Formula & Space group & System & Theory & Remark & net magnetization [μB per atom] & lab value \\
\hline
SrWMnP$_{2}$ & I-4m2 & - & r2SCAN meta-GGA & - & 0.61 & - \\
Sr$_{8}$Y$_{3}$Cu$_{8}$RhNb$_{4}$O$_{32}$ & P1 & - & r2SCAN+U & - & 0.04 & - \\
Pd3Pt3Zn & P63/m & - & r2SCAN meta-GGA & - & 0.18 & - \\
KCr(PO$_{4}$)F & Pna2$_{1}$ & - & r2SCAN+U & - & 0.38 & - \\
Na$_{4}$CeIn$_{3}$S$_{8}$ & R-3m & - & r2SCAN meta-GGA & - & 0.06 & - \\
Ta$_{4}$VB$_{6}$ & Cmmm & - & r2SCAN meta-GGA & - & 0.01 & - \\
B$_{2}$O$_{2}$S & Cm & - & r2SCAN+rVV10 & - & 0.00 & - \\
Na$_{2}$InHf$_{2}$N$_{4}$F & R-3m & - & HSE06 hybrid DFT & - & 0.00 & - \\
CdZnSe$_{2}$ & P-4m2 & - & r2SCAN+rVV10 & - & 0.00 & - \\
YAmV$_{2}$O$_{8}$ & I-4m2 & - & r2SCAN meta-GGA & - & 0.00 & - \\
FeTi$_{2}$Si$_{2}$ & P4/mbm & - & DFT (PBEsol) & - & 0.17 & - \\
SnWO5 & P21/c & - & r2SCAN+rVV10 & - & 0.00 & - \\
Na4Li2GeSbS2 & I4/mmm & - & r2SCAN meta-GGA & - & 0.00 & - \\
Ba$_{3}$Fe$_{2}$RuO$_{9}$ & P6$_{3}$mc & - & r2SCAN+U & - & 0.00 & - \\
YCo$_{2}$RhB & P4/mmm & - & r2SCAN meta-GGA & - & 0.00 & - \\
Cu$_{5}$RuO$_{4}$ & Pmmm & - & r2SCAN meta-GGA & the magnetic order is undecided & 0.00 & - \\
CoMnB & Fmmm & - & HSE06 hybrid DFT & - & 1.66 & - \\
GdS$_{2}$Br$_{2}$ & P-1 & - & r2SCAN+rVV10 & - & 0.00 & - \\
HfNi$_{6}$Ga$_{6}$ & Immm & - & r2SCAN meta-GGA & - & 0.09 & - \\
X2-Y2SiO5 & C2/c & - & r2SCAN meta-GGA & - & 0.00 & - \\
KCuMn$_{2}$Br$_{8}$ & P-3 & - & r2SCAN+U+rVV10 & - & 0.67 & - \\
TiCoRu2Al2 & P3m1 & - & r2SCAN meta-GGA & the magnetic order is undecided & 0.02 & - \\
NbNiZn$_{2}$ & P4/mmm & - & r2SCAN meta-GGA & - & 0.03 & - \\
La$_{2}$Fe$_{3}$IrGe$_{4}$ & P-4m2 & - & r2SCAN meta-GGA & - & 0.00 & - \\
CaV$_{2}$O$_{5}$ & Pmmn & - & HSE06 hybrid DFT & - & 0.00 & - \\
Ge$_{2}$TeSe & R3m & - & rev-vdW-DF2 & - & 0.00 & - \\
Ru$_{2}$Ir$_{9}$Co & P4/mmm & at 4.5 GPa & DFT (PBEsol) & - & 0.05 & - \\
monoclinic RuAg$_3$Cl$_2$F$_6$ & C2/m & - & r2SCAN meta-GGA & - & 0.00 & - \\
quadruple perovskite CaCu$_{3}$Ru$_{4}$O$_{12}$ & - & - & r2SCAN meta-GGA & - & 0.25 & - \\
LaFeO$_{3}$ & R-3c & parallel spin alignment & SOGGA & - & 0.59 & LaFeO3 (orthorhombic perovskite, Pnma): saturation moment per atom 0.0088 μB (single crystal, in a saturating field, weak ferromagnetic moment of canted antiferromagnet) \\
Pt$_{5}$Zn$_{2}$AlSi$_{7}$ & R3m & - & r2SCAN meta-GGA & - & 0.00 & - \\
Zr$_{7}$N$_{9}$ & P-31m & - & r2SCAN meta-GGA & - & 0.00 & - \\